- RbAg2TiF8 (space group P-1): r2SCAN Ag atomic magnetic moment μ(Ag) 0.30 μ_B
- BaIn2PaBr8 (space group P2/m): r²SCAN+rVV10 Pa atomic magnetic moment μ(Pa) 0.97 μ_B
- CoRh3 (space group Pm-3m): r2SCAN Co atomic magnetic moment μ(Co) 2.30 μ_B, Rh atomic magnetic moment μ(Rh) 0.54 μ_B
- CrMnFeGa (space group F-43m): r2SCAN Cr atomic magnetic moment μ(Cr) -2.96 μ_B, Mn atomic magnetic moment μ(Mn) 3.41 μ_B, Fe atomic magnetic moment μ(Fe) -0.19 μ_B
- Mn3Fe (space group P4/mmm): r2SCAN Fe atomic magnetic moment μ(Fe) 3.03 μ_B
- Nb6InSb (space group Pm-3): r2SCAN Nb atomic magnetic moment μ(Nb) 0.05 μ_B
- Ta6Mn5Co (space group Immm): r2SCAN Co atomic magnetic moment μ(Co) 1.58 μ_B
- Fe5SiC (space group Cmc21): r2SCAN Si atomic magnetic moment μ(Si) -0.10 μ_B
- Ca2NpIr3 (space group R-3m): r2SCAN Ca atomic magnetic moment μ(Ca) 0.04 μ_B, Np atomic magnetic moment μ(Np) 2.62 μ_B, Ir atomic magnetic moment μ(Ir) -0.15 μ_B
- Ba5GaSi2 (space group I4/mcm): r2SCAN Ga atomic magnetic moment μ(Ga) 0.52 μ_B
- ScFeP (space group P-62m): r2SCAN Sc atomic magnetic moment μ(Sc) -0.09 μ_B
- VFe2Ni (space group P4/mmm): r2SCAN V atomic magnetic moment μ(V) -1.70 μ_B, Fe atomic magnetic moment μ(Fe) 2.45 μ_B, Ni atomic magnetic moment μ(Ni) 0.13 μ_B